DFT results

According to r2SCAN+rVV10, C8H18Cl2N6O4Pt (P-1) has a mean Bader charge (Pt) of 0.72 e, a mean Bader charge (C) of 0.97 e, a mean Bader charge (O) of -1.25 e, a mean Bader charge (N) of -1.29 e, a mean Bader charge (H) of 0.29 e and a mean Bader charge (Cl) of -0.54 e.
At the r2SCAN level, Ta3NbRu (C2/m) shows a mean Bader charge (Ta) of 0.37 e, a mean Bader charge (Nb) of 0.16 e and a mean Bader charge (Ru) of -1.25 e.